Calculated properties

With MACE-MPA-0 (machine-learned potential), we obtain for TaNb2Ti2Mo in Cmmm a unit cell volume (Z = 2) of 207.1 Å³. With DFT-r2SCAN, we obtain for La2InCuSi2 in P-6m2 a unit cell volume (6 atoms) of 142.1 Å³.